First-principles data

Q: What does GGA-PBEsol give for Rb2Li2SrP2 (R-3m)?
A: The volume of the conventional unit cell (hexagonal axes) is 677.1 Å³ and the number of atoms in the cell is 21.